{"compound": "Ru2Ca4O9(100) slab", "space_group": "P2_1/c", "system": "half a plane of Ca termination above O and CaO", "method": "DFT-r2SCAN", "out-of-plane displacement of outer calcium atoms (positive away from the slab centre) [angstrom]": -0.08}
{"compound": "CrYF6", "space_group": "Fm-3m", "method": "r2SCAN+U", "average Bader charge of Y [e]": 2.44, "average Bader charge of Cr [e]": 2.11, "average Bader charge of F [e]": -0.76}
{"compound": "FeNa3H7", "space_group": "P4_2/mnm", "method": "DFT-r2SCAN", "V/N [Å^3/atom]": 10}
{"compound": "Pd2Ni2Pt4Li", "space_group": "Imm2", "method": "DFT-r2SCAN", "magnetic moment [Bohr magnetons per atom]": 0.3}